Calculated properties

Task: estimate the r2SCAN result for CoV2Ti8 (C2/m, No. 12).
Answer: energy above hull 41 meV/atom, cohesive energy 4.72 eV/atom, states at Fermi level 0.79 per eV per atom, unenhanced Sommerfeld coefficient 20.5 mJ/(mol K²) and density 5.15 g/cm³

Q: What does r2SCAN give for Co7Sc4Si6 (Im-3m, No. 229)?
A: The energy above hull is 36 meV/atom, the cohesive energy is 5.21 eV/atom, the states at Fermi level is 0.47 per eV per atom, the unenhanced Sommerfeld coefficient is 18.9 mJ/(mol K²) and the density is 5.64 g/cm³.

Q: What does r2SCAN give for Ga2InBaGe (Imm2, No. 44)?
A: The energy above hull is 71 meV/atom, the cohesive energy is 3.23 eV/atom, the states at Fermi level is 0.23 per eV per atom, the unenhanced Sommerfeld coefficient is 2.70 mJ/(mol K²) and the density is 6.25 g/cm³.

Task: estimate the r2SCAN result for Zn3Au4Mn (I4/mmm, No. 139).
Answer: energy above hull 8 meV/atom, cohesive energy 2.92 eV/atom, states at Fermi level 0.26 per eV per atom, unenhanced Sommerfeld coefficient 4.96 mJ/(mol K²), density 13.63 g/cm³ and formation energy with spin-orbit coupling -0.261 eV/atom